Computed values

NiMg30CuO32 (P4/mmm) / r2SCAN+U / bulk over shear modulus 1.35 / longitudinal sound speed 9.38 km/s / transverse sound speed 5.73 km/s / mean sound speed 6.32 km/s / Debye temperature 895 K / minimum lattice thermal conductivity 2.6 W/(m K)
Ru2Ba3O9 (R-3c) / DFT-r2SCAN / field gradient Vzz (Ba) -1.99 ×10²¹ V/m² / field gradient's asymmetry (Ba) 0.93 / quadrupole coupling size (Ba) 11.3 MHz / highest NQR line (Ba) 6.43 MHz / field gradient Vzz (Ru) 2.79 ×10²¹ V/m² / field gradient's asymmetry (Ru) 0.00
Cd3ZnS4 (P-43m), at 300 K / DFT-r2SCAN / cubic forces at classical thermal displacements percent of harmonic 22 / four phonon percent of heat carrying phonons scattering 28 / tunnelling percent of conductivity 1
LiSr3Be3B3O9F4 (R3m), at 600 K / DFT-r2SCAN / cubic forces at classical thermal displacements percent of harmonic 19 / four phonon percent of heat carrying phonons scattering 24 / tunnelling percent of conductivity 48
Pnma Ca3SiO(110)/I4_1/amd zirconium silicate (100) heterojunction / r2SCAN+rVV10 with HSE06 band edges / valence offset (film less substrate) 5.23 eV / conduction offset (film less substrate) -0.709 eV
ammonium metaarsenite (P2_1/c), (10-2) surface, top layer H, then N / r2SCAN+rVV10 / outer atoms move out from slab middle (H) -0.07 Å
Ir6RhLa12 (R-3) / DFT-r2SCAN / field gradient Vzz (Rh) -7.08 ×10²¹ V/m² / field gradient's asymmetry (Rh) 0.00
rhombohedral perovskite LAO, O vacancy next to the O vacancy / DFT-HSE06 / binding energy (positive if they attract) (v_O(+2) + v_O(+2) → v_O–v_O(+4)) -0.19 eV / binding energy (positive if they attract) (v_O(+1) + v_O(+1) → v_O–v_O(+2)) 0.06 eV / binding energy (positive if they attract) (v_O(0) + v_O(+1) → v_O–v_O(+1)) 0.33 eV / binding energy (positive if they attract) (v_O(0) + v_O(0) → v_O–v_O(0)) 0.30 eV
BaMg2(PO4)2 (P-3) / DFT-HSE06 / calculated least direct gap 6.63 eV
MgZn4SeTe4 (R3m), at 4 GPa / DFT-HSE06 / volume 27 Å³ per atom
Bi2In4Mg (Cmmm) / r2SCAN+rVV10 / quadrupole coupling size (Bi) 432 MHz / highest NQR line (Bi) 71.9 MHz
Al4CoRu3La2 (P-4m2), on the lattice of La2Ru3CoGa4 / DFT-PBEsol / density of states within about 0.2 eV of the Fermi level 0.490 states/eV per atom
PtMnGeO6 (P-31c) / r2SCAN+U / energy above hull 117 meV/atom / density 7.97 g/cm³ / formation energy with spin-orbit coupling -1.385 eV/atom
CsCrS2O8 (C2/m) / r2SCAN+U / density 3.46 g/cm³ / energy above competing phases -44 meV/atom
ordered Hg0.75Zn0.25Te (Amm2) / DFT-HSE06 / calculated widest gap near the Fermi level 0.348 eV / calculated gap between filled and empty levels 0.348 eV
La3GdCu2O8 (P4mm) / r2SCAN shifted to the HSE06 gap / refractive index at long wavelengths 2.27 / electronic permittivity 5.14 / refractive index at 589 nm 2.45 / birefringence at long wavelengths 0.416 / birefringence at 589 nm 0.627 / onset of direct absorption at 1 per μm 3.03 eV